First-principles data

Compound & Space group & Functional & Result \\
\hline
Sr$_2$AuZn & Amm2, no. 38 & r2SCAN & ε″ (interband, 3 eV) 3.9; ε″ (interband, 5 eV) 3.9 \\
SrLa$_3$Au$_4$ & P4/mmm, no. 123 & r2SCAN & ρλ along the worst axis 12.8 ×10⁻¹⁶ Ω m² \\